Simulation summary

At the r²SCAN with HSE06 band edges level, a cadmium-on-gallium antisite in wurtz-stannite AgCd2GaS4 (at the allowed chemical potentials that minimize its formation energy) shows a formation energy with Fermi level at valence band top (charge +1) of 1.63 eV, a formation energy with Fermi level at valence band top (charge 0) of 1.11 eV and a formation energy with Fermi level at valence band top (charge -1) of 1.79 eV.
At the r²SCAN with HSE06 band edges level, interstitial H in Nb3Sb2Te5 [I-43m] (in the growth that favours it most) shows a formation energy with Fermi level at valence band top (charge +1) of 0.87 eV and a formation energy with Fermi level at valence band top (charge 0) of 1.97 eV.
At the r²SCAN with HSE06 band edges level, lithium incorporated on the zirconium sublattice in tetragonal zirconia (at the allowed chemical potentials that minimize its formation energy) shows a formation energy with Fermi level at valence band top (charge +2) of 2.01 eV, a formation energy with Fermi level at valence band top (charge +1) of 3.57 eV, a formation energy with Fermi level at valence band top (charge 0) of 4.64 eV, a formation energy with Fermi level at valence band top (charge -1) of 5.80 eV, a formation energy with Fermi level at valence band top (charge -2) of 8.02 eV and a formation energy with Fermi level at valence band top (charge -3) of 9.19 eV.
At the r²SCAN with HSE06 band edges level, interstitial arsenic in Ga4As3P [P-43m] (at the allowed chemical potentials that minimize its formation energy) shows a formation energy with Fermi level at valence band top (charge +3) of 3.32 eV, a formation energy with Fermi level at valence band top (charge +2) of 3.34 eV, a formation energy with Fermi level at valence band top (charge +1) of 3.06 eV and a formation energy with Fermi level at valence band top (charge 0) of 3.76 eV.
According to r²SCAN with HSE06 band edges, a rubidium-on-neodymium antisite in RbNdMo2O8 [Pbcn] (at the allowed chemical potentials that minimize its formation energy) has a formation energy with Fermi level at valence band top (charge -1) of 5.34 eV and a formation energy with Fermi level at valence band top (charge -2) of 7.72 eV.
At the r²SCAN+rVV10 with HSE06 band edges level, nitrogen incorporated on the selenium sublattice in Ge3TeSe2 [P3m1] (1b site (1/3, 2/3, 0.8), under the growth conditions most favorable for the defect) shows a formation energy with Fermi level at valence band top (charge 0) of 2.16 eV and a formation energy with Fermi level at valence band top (charge -1) of 2.16 eV.
According to r²SCAN with HSE06 band edges, zinc incorporated on the scandium sublattice in Sc2Se3 (scandium(III) selenide) [C2/m] (Wyckoff site 4g, x = 0, y = 0.33, z = 0, growth conditions minimizing the defect's E_form) has a formation energy with Fermi level at valence band top (charge +1) of 1.81 eV, a formation energy with Fermi level at valence band top (charge 0) of 1.55 eV and a formation energy with Fermi level at valence band top (charge -1) of 1.56 eV.
At the r²SCAN with HSE06 band edges level, V vacancy in wolframite-type InVO4 [P2/c] (in the growth that favours it most) (remark: further charges may be stable) shows a formation energy with Fermi level at valence band top (charge -3) of 13.43 eV, a formation energy with Fermi level at valence band top (charge -4) of 15.69 eV and a formation energy with Fermi level at valence band top (charge -5) of 17.90 eV.
At the r²SCAN with HSE06 band edges level, nitrogen incorporated on the antimony sublattice in IrSb2 [P2_1/c] (lattice site 4e (0.16, 0.64, 0.32), growth environment where the defect forms most readily) (remark: further charges may be stable) shows a formation energy with Fermi level at valence band top (charge +2) of 4.08 eV, a formation energy with Fermi level at valence band top (charge +1) of 4.23 eV, a formation energy with Fermi level at valence band top (charge 0) of 4.44 eV and a formation energy with Fermi level at valence band top (charge -2) of 5.74 eV.
According to r²SCAN with HSE06 band edges, Fe on Hf's site in HfOS [P213] (in the growth that favours it most) has a formation energy with Fermi level at valence band top (charge +2) of 4.12 eV, a formation energy with Fermi level at valence band top (charge +1) of 3.80 eV, a formation energy with Fermi level at valence band top (charge 0) of 3.66 eV, a formation energy with Fermi level at valence band top (charge -1) of 4.21 eV, a formation energy with Fermi level at valence band top (charge -2) of 6.62 eV and a formation energy with Fermi level at valence band top (charge -3) of 10.56 eV.
At the r²SCAN with HSE06 band edges level, Sr on Li's site in Li2SrGeS4 [I-42m] (in the growth that favours it most) shows a formation energy with Fermi level at valence band top (charge +1) of -0.41 eV and a formation energy with Fermi level at valence band top (charge -1) of 5.64 eV.
According to r²SCAN with HSE06 band edges, a silver-on-scandium antisite in delafossite AgScO2 [R-3m] (in equilibrium with the host's decomposition products) has a formation energy with Fermi level at valence band top (charge -1) of 2.75 eV and a formation energy with Fermi level at valence band top (charge -2) of 4.69 eV.
According to r²SCAN+rVV10 with HSE06 band edges, a vacant zinc site in CdZnTe2 [I-42d] (at the allowed chemical potentials that minimize its formation energy) has a formation energy with Fermi level at valence band top (charge -2) of 2.56 eV.
According to r²SCAN with HSE06 band edges, nitrogen incorporated on the carbon sublattice in Al2CS [I-42d] (at the allowed chemical potentials that minimize its formation energy) has a formation energy with Fermi level at valence band top (charge +1) of -1.44 eV and a formation energy with Fermi level at valence band top (charge 0) of 1.04 eV.
According to r²SCAN with HSE06 band edges, Al on Si's site in monoclinic Cu2SiS3 [Cc] (in the growth that favours it most) has a formation energy with Fermi level at valence band top (charge 0) of 1.01 eV and a formation energy with Fermi level at valence band top (charge -1) of 1.19 eV.
At the r²SCAN with HSE06 band edges level, a selenium-on-oxygen antisite in BiCuOSe (bismuth copper oxyselenide) [P4/nmm] (at the allowed chemical potentials that minimize its formation energy) shows a formation energy with Fermi level at valence band top (charge 0) of 2.46 eV.
According to r²SCAN with HSE06 band edges, interstitial Li in TiO2(B) [C2/m] (in the growth that favours it most) (remark: further charges may be stable) has a formation energy with Fermi level at valence band top (charge +1) of -3.59 eV.
At the r²SCAN with HSE06 band edges level, a vacant barium site in Ba2(BO3)Br [P-3m1] (2d site at (1/3, 2/3, 0.07), at the chemical potential limit minimizing the defect formation energy) (remark: further charges may be stable) shows a formation energy with Fermi level at valence band top (charge -1) of 3.17 eV and a formation energy with Fermi level at valence band top (charge -2) of 4.66 eV.
According to r²SCAN with HSE06 band edges, germanium incorporated on the gallium sublattice in α-gallium fluoride (at the allowed chemical potentials that minimize its formation energy) has a formation energy with Fermi level at valence band top (charge +1) of -5.21 eV, a formation energy with Fermi level at valence band top (charge 0) of 1.38 eV and a formation energy with Fermi level at valence band top (charge -1) of 7.65 eV.
At the r²SCAN+rVV10 with HSE06 band edges level, interstitial arsenic in In2AlAs3 [I-4m2] (at the allowed chemical potentials that minimize its formation energy) shows a formation energy with Fermi level at valence band top (charge +3) of 2.40 eV, a formation energy with Fermi level at valence band top (charge +2) of 2.27 eV, a formation energy with Fermi level at valence band top (charge +1) of 2.37 eV, a formation energy with Fermi level at valence band top (charge 0) of 2.82 eV, a formation energy with Fermi level at valence band top (charge -1) of 4.01 eV and a formation energy with Fermi level at valence band top (charge -2) of 5.77 eV.
According to r²SCAN with HSE06 band edges, a vacant silicon site in chalcopyrite-type zinc silicon phosphide (at the allowed chemical potentials that minimize its formation energy) (remark: further charges may be stable) has a formation energy with Fermi level at valence band top (charge +2) of 1.25 eV, a formation energy with Fermi level at valence band top (charge +1) of 1.71 eV, a formation energy with Fermi level at valence band top (charge 0) of 2.55 eV, a formation energy with Fermi level at valence band top (charge -1) of 4.63 eV, a formation energy with Fermi level at valence band top (charge -2) of 6.11 eV and a formation energy with Fermi level at valence band top (charge -3) of 7.83 eV.
At the r²SCAN+rVV10 with HSE06 band edges level, a vacant magnesium site in MgZnSe2 [Pmn2_1] (at the allowed chemical potentials that minimize its formation energy) shows a formation energy with Fermi level at valence band top (charge +3) of 1.52 eV, a formation energy with Fermi level at valence band top (charge +2) of 1.29 eV, a formation energy with Fermi level at valence band top (charge 0) of 2.68 eV, a formation energy with Fermi level at valence band top (charge -1) of 3.03 eV and a formation energy with Fermi level at valence band top (charge -2) of 4.53 eV.
According to r²SCAN+rVV10 with HSE06 band edges, Si vacancy in GeSi2As3 [C2/m] (site 4i at 0.26 0 0.71, in the growth that favours it most) (remark: further charges may be stable) has a formation energy with Fermi level at valence band top (charge +1) of 2.50 eV, a formation energy with Fermi level at valence band top (charge 0) of 1.94 eV, a formation energy with Fermi level at valence band top (charge -1) of 2.47 eV and a formation energy with Fermi level at valence band top (charge -2) of 3.30 eV.
At the r²SCAN+rVV10 with HSE06 band edges level, a vacant sulfur site in GeS (germanium monosulfide) [P2_1/m] (at the allowed chemical potentials that minimize its formation energy) (remark: further charges may be stable; The perfect crystal gains by a distortion that a defect or a carrier set off in another calculation, so it is probably unstable at 0 K, and these numbers are for the undistorted form) shows a formation energy with Fermi level at valence band top (charge +2) of 1.66 eV, a formation energy with Fermi level at valence band top (charge +1) of 1.57 eV, a formation energy with Fermi level at valence band top (charge 0) of 1.32 eV, a formation energy with Fermi level at valence band top (charge -1) of 1.97 eV and a formation energy with Fermi level at valence band top (charge -2) of 2.41 eV.
At the r²SCAN with HSE06 band edges level, Se vacancy in Cu2CdSnSe3S [Cm] (site 4b at 0.14 0.25 0.77, in the growth that favours it most) (remark: further charges may be stable) shows a formation energy with Fermi level at valence band top (charge 0) of 1.08 eV.
At the r²SCAN with HSE06 band edges level, lithium incorporated on the magnesium sublattice in orthoenstatite-type magnesium metagermanate (8c site (0.16, 0.12, 0.51), most favorable growth conditions for this defect) (remark: further charges may be stable) shows a formation energy with Fermi level at valence band top (charge 0) of 1.57 eV and a formation energy with Fermi level at valence band top (charge -1) of 3.36 eV.
At the r²SCAN with HSE06 band edges level, C on O's site in low-temperature monoclinic BaBiO3 [P21/c] (site 4e at 0.21 0.73 0.46, in the growth that favours it most) (remark: further charges may be stable) shows a formation energy with Fermi level at valence band top (charge 0) of 7.21 eV and a formation energy with Fermi level at valence band top (charge -2) of 8.95 eV.
According to r²SCAN+rVV10 with HSE06 band edges, fluorine incorporated on the tellurium sublattice in tetradymite (Bi2Te2S) (at the allowed chemical potentials that minimize its formation energy) (remark: further charges may be stable) has a formation energy with Fermi level at valence band top (charge +1) of 0.26 eV and a formation energy with Fermi level at valence band top (charge 0) of 1.05 eV.
According to r²SCAN+rVV10 with HSE06 band edges, yttrium incorporated on the cadmium sublattice in CdIn4As4S [R3m] (at the allowed chemical potentials that minimize its formation energy) has a formation energy with Fermi level at valence band top (charge +1) of 0.77 eV and a formation energy with Fermi level at valence band top (charge 0) of 1.24 eV.
According to r²SCAN with HSE06 band edges, arsenic incorporated on the silicon sublattice in NaSi (sodium silicide) [C2/c] (at (0.06, 0.2, 0.69), Wyckoff 8f, defect E_form minimized over allowed chemical potentials) has a formation energy with Fermi level at valence band top (charge +1) of 0.35 eV, a formation energy with Fermi level at valence band top (charge 0) of 1.31 eV and a formation energy with Fermi level at valence band top (charge -1) of 2.78 eV.
At the r²SCAN+rVV10 with HSE06 band edges level, Si vacancy in SiAsTe3 [R-3] (in the growth that favours it most) shows a formation energy with Fermi level at valence band top (charge -4) of 2.24 eV.
According to r²SCAN with HSE06 band edges, nitrogen incorporated on the sulfur sublattice in ZnBe2S3 [Fdd2] (16b site (0.02, 0.42, 0.62), under growth conditions most favorable to the defect) has a formation energy with Fermi level at valence band top (charge +1) of 2.68 eV, a formation energy with Fermi level at valence band top (charge 0) of 2.68 eV and a formation energy with Fermi level at valence band top (charge -1) of 3.23 eV.